Calculated properties

Calculations on CsB3O5 in P212121, orthorhombic with revTPSS yield an enthalpy of formation of -2.41 eV atom⁻¹.

Calculations on substitutional N on the O site in KTaP2O6(P2O7) in P212121, orthorhombic (on the 4a site, fractional coordinates 0.01, 0.27, 0.51) with HSE06 hybrid DFT yield an acceptor ionization energy (-1/0) of 2.04 eV and an acceptor level (-1/0) below E_c of 3.40 eV.